DFT results

When orthorhombic B1 Fe1 W1 in Pnma, #62 is calculated with r2SCAN, the highest lattice vibrational frequency is 625 cm-1, the mean phonon frequency is 316 cm-1, the Debye temperature from the first moment of the phonon density of states is 606 K, the width of the widest forbidden frequency range between phonon bands is 148 cm-1, the zero-point vibrational energy (ZPVE) is 58.7 meV/atom and the heat capacity per unit mass at constant volume and 298 K is 0.240 J/g·K.
We ran r2SCAN on InGa3N4 in P-43m and found that its highest lattice vibrational frequency is 690 cm-1, its maximum longitudinal phonon frequency at the Gamma point is 688 cm-1, its mean phonon frequency is 395 cm-1, its Debye temperature from the first moment of the phonon density of states is 757 K, its width of the widest forbidden frequency range between phonon bands is 193 cm-1 and its zero-point vibrational energy (ZPVE) is 73.4 meV/atom.
We ran r2SCAN on tetragonal N7 P3 Sc2 in P$\bar{4}$2$_1$m, #113 and found that its highest lattice vibrational frequency is 1194 cm-1, its maximum longitudinal phonon frequency at the Gamma point is 1186 cm-1, its mean phonon frequency is 559 cm-1, its Debye temperature from the first moment of the phonon density of states is 1073 K, its width of the widest forbidden frequency range between phonon bands is 81 cm-1 and its zero-point vibrational energy (ZPVE) is 104.0 meV/atom.
We ran r2SCAN on tetragonal Ag1 F1 Sr1 Te1 in P4/nmm, #129 and found that its highest lattice vibrational frequency is 340 cm-1, its maximum longitudinal phonon frequency at the Gamma point is 340 cm-1, its mean phonon frequency is 128 cm-1, its Debye temperature from the first moment of the phonon density of states is 245 K, its width of the widest forbidden frequency range between phonon bands is 25 cm-1 and its zero-point vibrational energy (ZPVE) is 23.8 meV/atom.
When orthorhombic silver nitrite in Imm2, #44 is calculated with r2SCAN+rVV10, the highest lattice vibrational frequency is 1350 cm-1 and the maximum longitudinal phonon frequency at the Gamma point is 1350 cm-1.
When trigonal Ag1 As1 O6 Te1 in P$\bar{3}$1c, #163 is calculated with r2SCAN, the highest lattice vibrational frequency is 720 cm-1, the mean phonon frequency is 391 cm-1, the Debye temperature from the first moment of the phonon density of states is 751 K, the width of the widest forbidden frequency range between phonon bands is 54 cm-1, the zero-point vibrational energy (ZPVE) is 72.8 meV/atom and the heat capacity per unit mass at constant volume and 298 K is 0.400 J/g·K.
When NaZr2(PO4)3 in R-3c is calculated with r2SCAN, the highest lattice vibrational frequency is 1239 cm-1, the maximum longitudinal phonon frequency at the Gamma point is 1239 cm-1, the mean phonon frequency is 475 cm-1, the Debye temperature from the first moment of the phonon density of states is 911 K, the width of the widest forbidden frequency range between phonon bands is 340 cm-1 and the zero-point vibrational energy (ZPVE) is 88.3 meV/atom.
When trigonal F6 Pt1 Zn1 in P$\bar{3}$1c, #163 is calculated with r2SCAN, the highest lattice vibrational frequency is 644 cm-1, the mean phonon frequency is 301 cm-1, the Debye temperature from the first moment of the phonon density of states is 577 K, the width of the widest forbidden frequency range between phonon bands is 180 cm-1, the zero-point vibrational energy (ZPVE) is 55.9 meV/atom and the heat capacity per unit mass at constant volume and 298 K is 0.435 J/g·K.
When monoclinic Ag2 F8 Si1 Sr1 in P2/m, #10 is calculated with r2SCAN, the highest lattice vibrational frequency is 820 cm-1 and the maximum longitudinal phonon frequency at the Gamma point is 820 cm-1.
We ran r2SCAN on TeO3 in R-3c and found that its highest lattice vibrational frequency is 873 cm-1, its maximum longitudinal phonon frequency at the Gamma point is 873 cm-1, its mean phonon frequency is 419 cm-1, its Debye temperature from the first moment of the phonon density of states is 804 K, its width of the widest forbidden frequency range between phonon bands is 127 cm-1 and its zero-point vibrational energy (ZPVE) is 78.0 meV/atom.
When orthorhombic Ba2 O7 Sb2 in Imma, #74 is calculated with r2SCAN, the highest lattice vibrational frequency is 755 cm-1, the maximum longitudinal phonon frequency at the Gamma point is 753 cm-1, the mean phonon frequency is 324 cm-1, the Debye temperature from the first moment of the phonon density of states is 622 K, the width of the widest forbidden frequency range between phonon bands is 0 cm-1 and the zero-point vibrational energy (ZPVE) is 60.3 meV/atom.
We ran r2SCAN on YGeF7 in P21 and found that its highest lattice vibrational frequency is 701 cm-1, its maximum longitudinal phonon frequency at the Gamma point is 696 cm-1, its mean phonon frequency is 310 cm-1, its Debye temperature from the first moment of the phonon density of states is 594 K, its width of the widest forbidden frequency range between phonon bands is 29 cm-1 and its zero-point vibrational energy (ZPVE) is 57.6 meV/atom.
When monoclinic As1 Ba1 O6 V1 in P2$_1$/c, #14 is calculated with r2SCAN, the highest lattice vibrational frequency is 1000 cm-1, the maximum longitudinal phonon frequency at the Gamma point is 993 cm-1, the mean phonon frequency is 387 cm-1, the Debye temperature from the first moment of the phonon density of states is 742 K, the width of the widest forbidden frequency range between phonon bands is 189 cm-1 and the zero-point vibrational energy (ZPVE) is 72.0 meV/atom.
We ran r2SCAN on cubic Ga4 Pt13 Y6 in Im$\bar{3}$m, #229 and found that its highest lattice vibrational frequency is 240 cm-1, its mean phonon frequency is 125 cm-1, its Debye temperature from the first moment of the phonon density of states is 239 K, its width of the widest forbidden frequency range between phonon bands is 46 cm-1, its zero-point vibrational energy (ZPVE) is 23.2 meV/atom and its heat capacity per unit mass at constant volume and 298 K is 0.165 J/g·K.
We ran r2SCAN+rVV10 on monoclinic K3 Pa1 Pb2 S6 in C2/m, #12 and found that its highest lattice vibrational frequency is 324 cm-1, its mean phonon frequency is 149 cm-1, its Debye temperature from the first moment of the phonon density of states is 286 K, its width of the widest forbidden frequency range between phonon bands is 14 cm-1, its zero-point vibrational energy (ZPVE) is 27.7 meV/atom and its heat capacity per unit mass at constant volume and 298 K is 0.297 J/g·K.
We ran r2SCAN on hexagonal Au1 In1 Yb1 in P$\bar{6}$2m, #189 and found that its highest lattice vibrational frequency is 157 cm-1, its mean phonon frequency is 87 cm-1, its Debye temperature from the first moment of the phonon density of states is 168 K, its width of the widest forbidden frequency range between phonon bands is 0 cm-1, its zero-point vibrational energy (ZPVE) is 16.3 meV/atom and its heat capacity per unit mass at constant volume and 298 K is 0.152 J/g·K.
When orthorhombic chromium antimony triselenide in Pnma, #62 is calculated with r2SCAN+rVV10, the highest lattice vibrational frequency is 282 cm-1, the mean phonon frequency is 154 cm-1, the Debye temperature from the first moment of the phonon density of states is 295 K, the width of the widest forbidden frequency range between phonon bands is 0 cm-1, the zero-point vibrational energy (ZPVE) is 28.6 meV/atom and the heat capacity per unit mass at constant volume and 298 K is 0.288 J/g·K.
When monoclinic Ba1 O12 Ti6 in C2/m, #12 is calculated with r2SCAN+U (remark: has imaginary modes; may be too low, without LO-TO splitting), the highest lattice vibrational frequency is 818 cm-1.
We ran r2SCAN on Co5GaAl4 in P4/mmm and found that its highest lattice vibrational frequency is 430 cm-1, its mean phonon frequency is 265 cm-1, its Debye temperature from the first moment of the phonon density of states is 509 K, its width of the widest forbidden frequency range between phonon bands is 0 cm-1, its zero-point vibrational energy (ZPVE) is 49.3 meV/atom and its heat capacity per unit mass at constant volume and 298 K is 0.458 J/g·K.
When monoclinic Ca2 Mo1 O6 Zr1 in P2$_1$/c, #14 is calculated with r2SCAN+U, the highest lattice vibrational frequency is 777 cm-1, the mean phonon frequency is 332 cm-1, the Debye temperature from the first moment of the phonon density of states is 636 K, the width of the widest forbidden frequency range between phonon bands is 86 cm-1, the zero-point vibrational energy (ZPVE) is 61.7 meV/atom and the heat capacity per unit mass at constant volume and 298 K is 0.545 J/g·K.
When hexagonal Ag1 As1 Ca1 in P$\bar{6}$2m, #189 is calculated with r2SCAN (remark: may be too low, without LO-TO splitting), the highest lattice vibrational frequency is 238 cm-1.
When tetragonal Hg1 K2 O2 in I4/mmm, #139 is calculated with r2SCAN, the highest lattice vibrational frequency is 696 cm-1, the maximum longitudinal phonon frequency at the Gamma point is 696 cm-1, the mean phonon frequency is 207 cm-1, the Debye temperature from the first moment of the phonon density of states is 396 K, the width of the widest forbidden frequency range between phonon bands is 295 cm-1 and the zero-point vibrational energy (ZPVE) is 38.4 meV/atom.
We ran r2SCAN on ScFeSi in Pnma and found that its highest lattice vibrational frequency is 398 cm-1, its mean phonon frequency is 240 cm-1, its Debye temperature from the first moment of the phonon density of states is 460 K, its width of the widest forbidden frequency range between phonon bands is 43 cm-1, its zero-point vibrational energy (ZPVE) is 44.6 meV/atom and its heat capacity per unit mass at constant volume and 298 K is 0.515 J/g·K.
We ran r2SCAN on tetragonal potassium tetrafluoroaurate in I4/mcm, #140 and found that its highest lattice vibrational frequency is 631 cm-1, its maximum longitudinal phonon frequency at the Gamma point is 631 cm-1, its mean phonon frequency is 244 cm-1, its Debye temperature from the first moment of the phonon density of states is 469 K, its width of the widest forbidden frequency range between phonon bands is 273 cm-1 and its zero-point vibrational energy (ZPVE) is 45.5 meV/atom.